Simulation summary

At the HSE level, CaMg2CdO4 (Cmmm) shows a unit cell volume of 186.2 Å³ and a number of formula units Z of 2.

At the TM level, CdGa3 (#123) shows a unit cell volume of 73.44 Å³ and a number of formula units Z of 1.

According to r²SCAN+U+rVV10, KYFeCl6 (#5) has a unit cell volume (18 atoms) of 509.6 Å³ and a volume per atom of 28.31 Å³.

At the GGA-PBEsol level, LiSrBO3 (#14) shows a unit cell volume of 279.1 Å³, a number of formula units Z of 4 and a volume per atom of 11.63 Å³.

According to SevenNet-l3i5 (machine-learned potential), SrCuNiAs2 (#22) has a unit cell volume (20 atoms) of 376.0 Å³.

According to DFT-LDA, Cs2TlRhCl6 (#225) has a unit cell volume (Z = 4) of 1091 Å³.

At the PBEsol+U level, BeZnCd2SeTe3 (#38) shows a unit cell volume (Z = 2) of 442.2 Å³ and a volume per atom of 27.64 Å³.

At the PBE+U level, HgFe2As4O14 (#2) shows a unit cell volume (21 atoms) of 299.0 Å³ and a volume per atom of 14.24 Å³.

At the PET-OMAD-S (machine-learned potential) level, AgIn (#156) shows a unit cell volume of 81.61 Å³ and a number of atoms in the cell of 4.

According to GGA-PBEsol, CoNiAl2 (#123) has a unit cell volume of 46.00 Å³, a number of formula units Z of 1 and a volume per atom of 11.50 Å³.

According to DFT-LDA, NiPt (R-3m) has a unit cell volume (hexagonal axes, 6 atoms) of 76.49 Å³.

According to PET-OMAD-S (machine-learned potential), Heusler ZrNi2Ga (Fm-3m) has a unit cell volume (16 atoms) of 219.6 Å³.